Simulation summary

r2SCAN run on barium zinc germanide (Ba2Zn3Ge5) (space group Ibam, No. 72) finished: electrons per atom (filled shells, Ge 4p) = 3.4, band centre from the Fermi level (filled shells, Ge 4p) = -3.04 eV
r2SCAN run on intermetallic ZrPtCuZn (space group F-43m, No. 216) finished: electrons per atom (filled shells, Zr 4d) = 3.3, band centre from the Fermi level (filled shells, Zr 4d) = -2.78 eV, electrons per atom (filled shells, Pt 5d) = 9.0, band centre from the Fermi level (filled shells, Pt 5d) = -3.81 eV, electrons per atom (filled shells, Cu 3d) = 9.7, band centre from the Fermi level (filled shells, Cu 3d) = -3.20 eV
r2SCAN run on intermetallic SrPt3Al5 (space group Cmcm, No. 63) finished: electrons per atom (filled shells, Pt 5d) = 9.1, band centre from the Fermi level (filled shells, Pt 5d) = -4.10 eV, electrons per atom (filled shells, Al 3p) = 2.3, band centre from the Fermi level (filled shells, Al 3p) = -3.85 eV
r²SCAN+U+rVV10 run on Na2Mn2(C2O4)3·2H2O (space group P21/c, No. 14) finished: electrons per atom (filled shells, O 2p) = 4.8, band centre from the valence band top (filled shells, O 2p) = -4.60 eV
r²SCAN+rVV10 run on C30H24CoN8O10 (space group P-1, No. 2) finished: electrons per atom (filled shells, Co 3d) = 7.2, band centre from the valence band top (filled shells, Co 3d) = -3.28 eV, electrons per atom (filled shells, C 2p) = 2.4, band centre from the valence band top (filled shells, C 2p) = -6.36 eV, electrons per atom (filled shells, O 2p) = 4.7, band centre from the valence band top (filled shells, O 2p) = -5.30 eV
r2SCAN run on RhPt2Ga2 (space group P-3m1) finished: electrons per atom (filled shells, Ga 4p) = 2.1, band centre from the Fermi level (filled shells, Ga 4p) = -4.40 eV
r2SCAN run on hafnium cobalt carbide (HfCoC) (space group P-62m, No. 189) finished: electrons per atom (filled shells, Hf 5d) = 3.1, band centre from the Fermi level (filled shells, Hf 5d) = -3.98 eV, electrons per atom (filled shells, Co 3d) = 7.7, band centre from the Fermi level (filled shells, Co 3d) = -2.61 eV, electrons per atom (filled shells, C 2p) = 3.4, band centre from the Fermi level (filled shells, C 2p) = -4.55 eV
r2SCAN run on AlCu2InPd2Zr2 (space group P-4m2, No. 115) finished: electrons per atom (filled shells, In 5s) = 1.1, band centre from the Fermi level (filled shells, In 5s) = -6.40 eV, electrons per atom (filled shells, In 5p) = 2.6, band centre from the Fermi level (filled shells, In 5p) = -2.92 eV, electrons per atom (filled shells, Al 3p) = 2.6, band centre from the Fermi level (filled shells, Al 3p) = -2.97 eV
r2SCAN run on sodium iridium copper hydride (Na2IrCuH6) (space group P-3m1, No. 164) finished: electrons per atom (filled shells, Ir 5d) = 8.2, band centre from the valence band top (filled shells, Ir 5d) = -3.25 eV, electrons per atom (filled shells, Cu 3d) = 9.8, band centre from the valence band top (filled shells, Cu 3d) = -1.39 eV, electrons per atom (filled shells, H 1s) = 1.3, band centre from the valence band top (filled shells, H 1s) = -4.62 eV
r2SCAN run on silver vanadium selenide (AgVSe2) (space group Pbcm, No. 57) finished: electrons per atom (filled shells, Ag 4d) = 9.8, band centre from the valence band top (filled shells, Ag 4d) = -4.45 eV, electrons per atom (filled shells, V 3d) = 3.8, band centre from the valence band top (filled shells, V 3d) = -1.88 eV, electrons per atom (filled shells, Se 4p) = 4.6, band centre from the valence band top (filled shells, Se 4p) = -3.54 eV
r2SCAN run on intermetallic Sr4ScIn5 (space group P4/mmm, No. 123) finished: electrons per atom (filled shells, Sc 3d) = 1.7, band centre from the Fermi level (filled shells, Sc 3d) = -1.51 eV, electrons per atom (filled shells, In 5s) = 1.5, band centre from the Fermi level (filled shells, In 5s) = -5.26 eV, electrons per atom (filled shells, In 5p) = 2.6, band centre from the Fermi level (filled shells, In 5p) = -1.47 eV
r2SCAN run on intermetallic Y3CoAg2 (space group Cmmm, No. 65) finished: electrons per atom (filled shells, Y 4d) = 2.2, band centre from the Fermi level (filled shells, Y 4d) = -1.75 eV, electrons per atom (filled shells, Co 3d) = 7.8, band centre from the Fermi level (filled shells, Co 3d) = -1.93 eV, electrons per atom (filled shells, Ag 4d) = 9.7, band centre from the Fermi level (filled shells, Ag 4d) = -5.25 eV
r2SCAN run on intermetallic Nb2MoSn (space group P42/mmc, No. 131) finished: electrons per atom (filled shells, Nb 4d) = 4.3, band centre from the Fermi level (filled shells, Nb 4d) = -1.91 eV, electrons per atom (filled shells, Mo 4d) = 5.3, band centre from the Fermi level (filled shells, Mo 4d) = -1.96 eV, electrons per atom (filled shells, Sn 5s) = 1.2, band centre from the Fermi level (filled shells, Sn 5s) = -8.43 eV
r2SCAN run on Ag2InAl2 (space group P4/mbm) finished: electrons per atom (filled shells, Al 3p) = 2.3, band centre from the Fermi level (filled shells, Al 3p) = -3.88 eV
r2SCAN run on intermetallic Y3Pd12Cu (space group P4/mmm, No. 123) finished: electrons per atom (filled shells, Y 4d) = 2.0, band centre from the Fermi level (filled shells, Y 4d) = -2.88 eV, electrons per atom (filled shells, Pd 4d) = 9.4, band centre from the Fermi level (filled shells, Pd 4d) = -2.61 eV, electrons per atom (filled shells, Cu 3d) = 9.8, band centre from the Fermi level (filled shells, Cu 3d) = -2.06 eV
r2SCAN run on lanthanum iridium indium germanide (La2Ir4InGe3) (space group P-4m2, No. 115) finished: electrons per atom (filled shells, Ge 4p) = 2.8, band centre from the Fermi level (filled shells, Ge 4p) = -3.94 eV